First-principles data

SrTaIr₂Al (space group I4̄m2) by r²SCAN -> absolute value of the nuclear quadrupole coupling constant of tantalum 670 MHz, highest Ta NQR frequency 144 MHz, main component Vzz of the EFG tensor at Al 0.61 ×10²¹ V/m², asymmetry parameter of the electric field gradient at Al 0.00, absolute value of the nuclear quadrupole coupling constant of aluminum 2.18 MHz, highest Al NQR frequency 0.653 MHz
Sc₃P₂Te (space group P6₃/mmc) by r²SCAN -> Tc assuming an effective Coulomb repulsion μ* of 0.10 0.00 K, Tc assuming an effective Coulomb repulsion μ* of 0.16 0.00 K
Si₂Te₃ (space group C2/c), scheme: MBD, parts: chains by the tool for HSE06 with many-body dispersion -> chain–chain binding energy at the plain HSE06 level (no dispersion) -10 meV/Å
ordered CaSe₀.₈Te₀.₂ (space group I4/m) by HSE -> ΔHf -2.12 eV atom⁻¹
InSb₂Se (space group R3m), atomically thin sheet, 3 layers thick by r²SCAN+D3(BJ) -> cleaving energy 0.44 J m-2
NH4(HCl)4Cl (space group I41/a) by r²SCAN+rVV10 -> formation energy relative to the convex hull 14 meV atom⁻¹, atomization energy per atom 2.80 eV atom⁻¹, mass per unit volume 1.38 g/cc
Ag2ZnSnTeS3 (space group Cm) by r²SCAN+rVV10 and r²SCAN -> stiffness coefficient c11 90.2 GPa, stiffness coefficient c12 30.1 GPa, stiffness coefficient c13 54.3 GPa, stiffness coefficient c22 89.2 GPa, stiffness coefficient c23 48.0 GPa, stiffness coefficient c33 81.9 GPa
BaCdPF (space group P4/nmm), holes by r²SCAN with spin–orbit coupling -> maximum power factor divided by relaxation time at room temperature 18 ×10¹⁰ W/(m K² s), maximum power factor divided by relaxation time at 600 K 36 ×10¹⁰ W/(m K² s), maximum power factor divided by relaxation time at 900 K 50 ×10¹⁰ W/(m K² s)
AgSc₂AsSe₂ (space group I4̄m2) by DFT-LDA -> lowest optical phonon frequency at Γ (imaginary shown as negative) 16.20 cm-1
AgAuGa₂Te₄ (space group I4̄), temperature: 300 by Boltzmann equation in r²SCAN+rVV10 -> average lattice thermal conductivity at room temperature (r2SCAN+rVV10) 0.55 W m⁻¹ K⁻¹, lattice thermal conductivity along the least conductive direction at room temperature (BTE, r2SCAN) 0.50 W m⁻¹ K⁻¹, κph anisotropy ratio (max/min, 300 K, r2SCAN-BTE) 1.15, average phonon linewidth-to-frequency ratio at room temperature from the Boltzmann transport equation with r2SCAN 6.43 %, proportion of κL due to wave-like phonon tunnelling at room temperature (Boltzmann equation, r2SCAN) 18.41 %
BTe (space group Fmm2) by r²SCAN -> median of the energy distribution of optical transitions 5.088 eV
ordered ZnSe₀.₈₇₅S₀.₁₂₅ (space group F4̄3m) by a calculation of effective masses (r²SCAN on HSE06's structure, without spin-orbit coupling) -> energy separation between the CBM and the opposite-spin conduction band edge 0.00 eV, splitting between the lowest and next conduction bands at the conduction band minimum 1.16 eV, minimum energy spacing between the highest and second-highest valence bands near the band edge 0.00 eV, hole effective mass in the lightest direction 0.68 mₑ, highest hole effective mass in any crystal direction 0.68 mₑ, abs(Ev↑ − Ev↓) 0.00 eV
Ag₂InGaTe₄ (space group I4̄2m) by HSE06 with spin–orbit coupling -> intrinsic Seebeck coefficient at room temperature with DOS scattering -716 uV/K, intrinsic Seebeck coefficient at 600 K with DOS scattering -377 uV/K, intrinsic Seebeck coefficient at 900 K with DOS scattering -255 uV/K
single-layer HfSe₂ on a CoSi₂(111) electrode by r²SCAN+rVV10 -> unrelaxed W_sep 0.526 J m-2, interfacial separation d_int 2.657 Å, contact work function 5.179 eV, vacuum level (VL) shift due to the added sheet -0.320 eV
beta-GaS by r²SCAN+rVV10 -> highest lattice vibrational frequency 377 cm-1, mean phonon frequency 222 cm-1, Debye temperature ΘD based on the mean phonon frequency ⟨ω⟩ 426 K, largest phonon DOS gap 65 cm-1, zero-point vibrational energy 41.3 meV atom⁻¹, specific heat cv at 298 K 0.438 J/g·K [measured: Debye temperature = 215 K (hexagonal)]
Sc2AlGe (space group P21/m) by r²SCAN -> 3d orbital population per Sc atom (occupied states) 1.8, occupied Sc 3d band center relative to the Fermi level -1.45 eV, 3p orbital population per Al atom (occupied states) 2.5, occupied Al 3p band center relative to the Fermi level -2.37 eV, 4s orbital population per Ge atom (occupied states) 1.3, occupied Ge 4s band center relative to the Fermi level -8.87 eV